Simulation summary

crystal  space group  functional  result
B₄NP₂As  P3m1, #156  r²SCAN0  volume of the unit cell (Z = 1) 84.94 Å³; volume per atom 10.62 Å³
Ta2WMo2  Cm  EAM (force field)  unit cell volume 165.3 Å³; number of formula units Z 2; volume per atom 16.53 Å³
cryolite-type Na₃LuF₆  -  r2SCAN  cell volume (20 atoms) 272.6 Å³; volume per atom 13.63 Å³
ordered In₀.₂₅Al₀.₇₅As₀.₅Sb₀.₂₅P₀.₂₅  Pm, #6  r2SCAN  volume of the unit cell (8 atoms) 200.9 Å³; volume per atom 25.11 Å³
SrCa₂Cu₆ intermetallic  P6/mmm, #191  r2SCAN  volume of the conventional unit cell (Z = 1) 181.9 Å³
HgGeH6  Fm-3m  rMS-RPBEl  unit cell volume 390.9 Å³; number of formula units Z 4
HgCdSe2  P3m1  PBE  unit cell volume (4 atoms) 120.9 Å³; volume per atom 30.22 Å³
LaRuFeSi₂ (lanthanum ruthenium iron silicide)  I-4m2, #119  PET-OMat-S (machine-learned potential)  cell volume (Z = 2) 171.7 Å³